{"compound": "rock-salt lanthanum monosulphide", "space_group": "Fm-3m", "method": "PET-OMAD-S (machine-learned potential)", "cell volume V (Z = 4) [Å³]": 197.6}